{"formula": "rock-salt PbS", "xc": "GGA-PBEsol", "conventional cell volume [Å³]": 205.6, "number of formula units Z": 4}
{"formula": "hexagonal MgB₂", "xc": "LDA", "conventional cell volume [Å³]": 28.13, "number of formula units Z": 1}
{"formula": "Au2TlPb", "sg": "P-6m2", "xc": "GGA-PBEsol", "conventional cell volume (Z = 1) [Å³]": 97.24, "volume per atom [Å³]": 24.31}
{"formula": "YIn2GaN4", "sg": "Cm", "xc": "SevenNet-l3i5 (machine-learned potential)", "conventional cell volume [Å³]": 247.9, "number of atoms in the cell": 16}